r2SCAN meta-GGA run on CaRhIn4 (Cmcm) finished: permittivity at 633 nm (ε1) = -10, permittivity at 633 nm (ε2) = 20
r2SCAN+rVV10 run on Ca4Bi2N (I4/mmm) finished: permittivity at 633 nm (ε1) = 3.9, permittivity at 633 nm (ε2) = 0.26
r2SCAN meta-GGA run on Zr2Zn2Al (P4/mbm) finished: permittivity at 633 nm (ε1) = 1.9, permittivity at 633 nm (ε2) = 23
r2SCAN meta-GGA run on SrCa2Pd (Cmcm) finished: permittivity at 633 nm (ε1) = -8.7, permittivity at 633 nm (ε2) = 6.7
r2SCAN meta-GGA run on BaNi3As2 (C2/m) finished: permittivity at 633 nm (ε1) = -0.20, permittivity at 633 nm (ε2) = 12
r2SCAN meta-GGA run on TaCoRuIr (Pmmm) finished: permittivity at 633 nm (ε1) = 13, permittivity at 633 nm (ε2) = 34
r2SCAN meta-GGA run on ScIn2 (Pnma) finished: permittivity at 633 nm (ε1) = -0.94, permittivity at 633 nm (ε2) = 21
r2SCAN meta-GGA run on SrNi4Ga8 (I4/mmm) finished: permittivity at 633 nm (ε1) = -0.48, permittivity at 633 nm (ε2) = 18
r2SCAN meta-GGA run on TaMo2Cr (P4mm) finished: permittivity at 633 nm (ε1) = 2.6, permittivity at 633 nm (ε2) = 29
r2SCAN meta-GGA run on Nb2Mn (I4/mmm) finished: permittivity at 633 nm (ε1) = 3.3, permittivity at 633 nm (ε2) = 43
r2SCAN meta-GGA run on Fe2C (diiron carbide) (Pnnm) finished: permittivity at 633 nm (ε1) = 2.1, permittivity at 633 nm (ε2) = 20
r2SCAN meta-GGA run on La3Mg2Au3In (Amm2) finished: permittivity at 633 nm (ε1) = -7.0, permittivity at 633 nm (ε2) = 21
r2SCAN meta-GGA run on Y2Pt4AlSi3 (P-4m2) finished: permittivity at 633 nm (ε1) = -4.6, permittivity at 633 nm (ε2) = 11
r2SCAN meta-GGA run on Y3Cu4Ge4 (Immm) finished: permittivity at 633 nm (ε1) = 6.9, permittivity at 633 nm (ε2) = 18
r2SCAN meta-GGA run on Mg7Sn (P-6m2) finished: permittivity at 633 nm (ε1) = -34, permittivity at 633 nm (ε2) = 18
r2SCAN meta-GGA run on Sc5Mg2Ni2Pd (P4/mbm) finished: permittivity at 633 nm (ε1) = -5.4, permittivity at 633 nm (ε2) = 14